Calculated properties

Crystal & Symmetry & Theory & Result \\
\hline
HfZrMoN3 & P3m1 & MACE-MPA-0 (machine-learned potential) & unit cell volume (12 atoms) 136.7 Å³ \\
dicobalt nitride (Co2N) & Pbcn, #60 & HSE03 & unit cell volume 104.2 Å³; number of atoms in the cell 12 \\
Cu4ZnCdAl2Te8 & Amm2 & PBEsol & unit cell volume 869.1 Å³; number of atoms in the cell 32 \\
Ti3AsN & Cmcm, #63 & r2SCAN & unit cell volume 265.0 Å³; number of formula units Z 4 \\
Ge2As2O & Cmc2_1, #36 & LDA & unit cell volume 398.3 Å³; number of formula units Z 4 \\
BiSbSSe2 & P3m1, #156 & LDA & unit cell volume 130.5 Å³; number of atoms in the cell 5 \\
Heusler TiCo2Al & Fm-3m & PET-OMat-S (machine-learned potential) & unit cell volume (Z = 4) 196.9 Å³ \\
SrTe3 & P-42_1m, #113 & MACE-MPA-0 (machine-learned potential) & unit cell volume 276.7 Å³; number of formula units Z 2 \\
omega-phase titanium & - & LDA & unit cell volume (3 atoms) 47.81 Å³ \\
W7Mo4Tc2Pb & Cmcm, #63 & r²SCAN+rVV10 & unit cell volume 917.8 Å³; number of formula units Z 4 \\
ZrNb7N8 & Pmmm, #47 & MACE-MPA-0 (machine-learned potential) & unit cell volume (16 atoms) 179.7 Å³; volume per atom 11.23 Å³ \\
InGa2Al3N6 & Cm & PBEsol & unit cell volume 276.6 Å³; number of atoms in the cell 24 \\